[r2SCAN meta-GGA] monoclinic KCo5S8 (#12): B/G ratio = 1.83, P-wave velocity V_P = 5.79 km s⁻¹, v_t = 3.25 km s⁻¹, average acoustic velocity = 3.62 km s⁻¹, Debye temp. = 426 K, lower limit of lattice thermal conductivity = 1.1 W m⁻¹ K⁻¹
[r²SCAN+rVV10] rhombohedral K3Ag3As2 (#166): B/G ratio = 2.16, P-wave velocity V_P = 3.21 km s⁻¹, v_t = 1.72 km s⁻¹, average acoustic velocity = 1.92 km s⁻¹, Debye temp. = 191 K, lower limit of lattice thermal conductivity = 0.41 W m⁻¹ K⁻¹